Simulation summary

- KLu(CO3)2 [C2/c]: r²SCAN unsigned quadrupole coupling constant (QCC) of Lu 859 MHz, frequency of the uppermost Lu NQR line 170 MHz, EFG tensor eigenvalue Vzz for C 2.85 ×10²¹ V/m², C-site field-gradient asymmetry parameter 0.24
- RbNa2LiI4 [Cmcm]: r2SCAN+rVV10 unsigned quadrupole coupling constant (QCC) of Na 0.483 MHz, frequency of the uppermost Na NQR line 0.244 MHz, EFG tensor eigenvalue Vzz for Li -0.016 ×10²¹ V/m², Li-site field-gradient asymmetry parameter 0.21, unsigned quadrupole coupling constant (QCC) of Li 0.016 MHz, frequency of the uppermost Li NQR line 0.008 MHz
- ZrTa14Nb [Cmmm]: r²SCAN unsigned quadrupole coupling constant (QCC) of Nb 20.9 MHz, frequency of the uppermost Nb NQR line 3.35 MHz
- KCaNiCl6 [C2]: r2SCAN+U+rVV10 unsigned quadrupole coupling constant (QCC) of Ca 1.94 MHz, frequency of the uppermost Ca NQR line 0.385 MHz, EFG tensor eigenvalue Vzz for Ni -3.21 ×10²¹ V/m², Ni-site field-gradient asymmetry parameter 0.01, unsigned quadrupole coupling constant (QCC) of Ni 12.6 MHz, frequency of the uppermost Ni NQR line 6.28 MHz
- Li3MnAsO6 [C2]: r2SCAN+U unsigned quadrupole coupling constant (QCC) of As 17.9 MHz, frequency of the uppermost As NQR line 8.97 MHz
- ScZr2N3 [Immm]: r²SCAN unsigned quadrupole coupling constant (QCC) of Zr 2.29 MHz, frequency of the uppermost Zr NQR line 0.660 MHz
- Sr2Ni3ZnGe4 [P-4m2]: r²SCAN unsigned quadrupole coupling constant (QCC) of Zn 0.926 MHz, frequency of the uppermost Zn NQR line 0.278 MHz
- BiIn2S4 [P4/nnc]: r2SCAN+rVV10 unsigned quadrupole coupling constant (QCC) of S 9.14 MHz, frequency of the uppermost S NQR line 4.68 MHz
- CaAg2MnBr6 [R-3]: r2SCAN+U+rVV10 unsigned quadrupole coupling constant (QCC) of Br 59.0 MHz, frequency of the uppermost Br NQR line 33.9 MHz
- Rb2K2V2O7 [C2/m]: r²SCAN unsigned quadrupole coupling constant (QCC) of V 4.64 MHz, frequency of the uppermost V NQR line 0.987 MHz
- La2MnZrS6 [P2_1/c]: r²SCAN unsigned quadrupole coupling constant (QCC) of Mn 17.6 MHz, frequency of the uppermost Mn NQR line 4.99 MHz, EFG tensor eigenvalue Vzz for Zr 3.30 ×10²¹ V/m², Zr-site field-gradient asymmetry parameter 0.39, unsigned quadrupole coupling constant (QCC) of Zr 14.0 MHz, frequency of the uppermost Zr NQR line 4.10 MHz
- La4Bi2AsS [Imma]: r2SCAN+rVV10 unsigned quadrupole coupling constant (QCC) of S 1.84 MHz, frequency of the uppermost S NQR line 0.920 MHz
- wurtz-stannite Ag2CdGeS4: r²SCAN unsigned quadrupole coupling constant (QCC) of Ge 3.11 MHz, frequency of the uppermost Ge NQR line 0.507 MHz
- GeH3SBr3 [Pc]: r2SCAN+rVV10 unsigned quadrupole coupling constant (QCC) of S 21.4 MHz, frequency of the uppermost S NQR line 10.8 MHz
- KLiPu2Cl8 [P2/m]: r2SCAN+U unsigned quadrupole coupling constant (QCC) of Li 0.111 MHz, frequency of the uppermost Li NQR line 0.056 MHz
- Rb2NaPuCl6 [P2_1/c]: r2SCAN+U unsigned quadrupole coupling constant (QCC) of Na 0.369 MHz, frequency of the uppermost Na NQR line 0.189 MHz
- CsAsF6 [R-3]: r²SCAN unsigned quadrupole coupling constant (QCC) of As 2.11 MHz, frequency of the uppermost As NQR line 1.06 MHz, EFG tensor eigenvalue Vzz for F 19.6 ×10²¹ V/m², F-site field-gradient asymmetry parameter 0.05
- K6H2ClF3 [C2/m]: r²SCAN unsigned quadrupole coupling constant (QCC) of Cl 1.87 MHz, frequency of the uppermost Cl NQR line 1.06 MHz
- Rb2MgZn3F12 [R-3m]: r²SCAN unsigned quadrupole coupling constant (QCC) of Mg 2.92 MHz, frequency of the uppermost Mg NQR line 0.875 MHz, EFG tensor eigenvalue Vzz for Zn -0.75 ×10²¹ V/m², Zn-site field-gradient asymmetry parameter 0.26, unsigned quadrupole coupling constant (QCC) of Zn 2.20 MHz, frequency of the uppermost Zn NQR line 0.653 MHz
- VAsO2 [C2/m]: r2SCAN+U unsigned quadrupole coupling constant (QCC) of As 211 MHz, frequency of the uppermost As NQR line 105 MHz, EFG tensor eigenvalue Vzz for O 4.89 ×10²¹ V/m², O-site field-gradient asymmetry parameter 0.20, unsigned quadrupole coupling constant (QCC) of O 3.03 MHz, frequency of the uppermost O NQR line 0.902 MHz
- MnPt3Al [C2/c]: r²SCAN unsigned quadrupole coupling constant (QCC) of Al 3.13 MHz, frequency of the uppermost Al NQR line 0.852 MHz
- BaCuCrF7 [Cc]: r2SCAN+U unsigned quadrupole coupling constant (QCC) of Cu 146 MHz, frequency of the uppermost Cu NQR line 73.0 MHz, EFG tensor eigenvalue Vzz for Cr -1.41 ×10²¹ V/m², Cr-site field-gradient asymmetry parameter 0.37, unsigned quadrupole coupling constant (QCC) of Cr 5.11 MHz, frequency of the uppermost Cr NQR line 2.61 MHz
- La2Zn2Al [Cmmm]: r²SCAN unsigned quadrupole coupling constant (QCC) of Zn 15.7 MHz, frequency of the uppermost Zn NQR line 4.65 MHz, EFG tensor eigenvalue Vzz for Al 2.09 ×10²¹ V/m², Al-site field-gradient asymmetry parameter 0.17, unsigned quadrupole coupling constant (QCC) of Al 7.42 MHz, frequency of the uppermost Al NQR line 2.21 MHz
- Pd2Pt2Cu [Immm]: r²SCAN unsigned quadrupole coupling constant (QCC) of Cu 4.37 MHz, frequency of the uppermost Cu NQR line 2.44 MHz
- La6RuGe2 [P-62m]: r²SCAN unsigned quadrupole coupling constant (QCC) of Ge 3.07 MHz, frequency of the uppermost Ge NQR line 0.511 MHz
- ZrTi2AuO [P4/mmm]: r²SCAN unsigned quadrupole coupling constant (QCC) of Ti 8.15 MHz, frequency of the uppermost Ti NQR line 1.69 MHz, EFG tensor eigenvalue Vzz for O 0.42 ×10²¹ V/m², O-site field-gradient asymmetry parameter 0.63, unsigned quadrupole coupling constant (QCC) of O 0.260 MHz, frequency of the uppermost O NQR line 0.073 MHz
- Cs4CuSb2Cl12 [C2/m]: r2SCAN+U+rVV10 unsigned quadrupole coupling constant (QCC) of Sb 97.6 MHz, frequency of the uppermost Sb NQR line 28.4 MHz
- Cs4HI2Br [P2/m]: r2SCAN+rVV10 unsigned quadrupole coupling constant (QCC) of Br 10.1 MHz, frequency of the uppermost Br NQR line 5.26 MHz
- CsBe2VF8 [R-3]: r2SCAN+U unsigned quadrupole coupling constant (QCC) of Be 0.494 MHz, frequency of the uppermost Be NQR line 0.247 MHz, EFG tensor eigenvalue Vzz for V 8.26 ×10²¹ V/m², V-site field-gradient asymmetry parameter 0.00, unsigned quadrupole coupling constant (QCC) of V 10.4 MHz, frequency of the uppermost V NQR line 2.23 MHz
- NaTl2InBr4 [P2/m]: r2SCAN+rVV10 unsigned quadrupole coupling constant (QCC) of In 22.6 MHz, frequency of the uppermost In NQR line 3.65 MHz
- Zr2ZnN [Cmcm]: r²SCAN unsigned quadrupole coupling constant (QCC) of N 0.784 MHz, frequency of the uppermost N NQR line 0.610 MHz
- Sc4Hf3TiN8 [R-3m]: r²SCAN unsigned quadrupole coupling constant (QCC) of Ti 2.09 MHz, frequency of the uppermost Ti NQR line 0.448 MHz